* YAP (YAlO₃), Zr incorporated on the Y sublattice (Zr_Y): HSE06 zero-phonon line energy E_ZPL for capture of a hole by the defect with charge 0 5.47 eV, relaxation energy for hole capture in charge state 0 1.10 eV, avg. phonon energy (h⁺ capture at q = 0) 71 meV, lower bound on the electron–phonon coupling strength (Huang–Rhys S) for hole capture at defect charge 0 15.6, classical energy barrier for hole capture by multiphonon emission at charge 0 4.34 eV, vertical emission energy for radiative hole capture by the 0 state 4.37 eV